Simulation summary

CoP₂O₆ (P-31m) by LAK (remark: not the ground state) → total magnetic moment 3.00 μB per formula unit